DFT results

NiPt3Ga (#63) by r²SCAN => Ni 3d PDOS per atom integrated over occupied states 8.7, occupied Ni 3d band center relative to the Fermi level -2.04 eV, Pt 5d PDOS per atom integrated over occupied states 9.0, occupied Pt 5d band center relative to the Fermi level -3.62 eV, Ga 4s PDOS per atom integrated over occupied states 1.2, occupied Ga 4s band center relative to the Fermi level -7.92 eV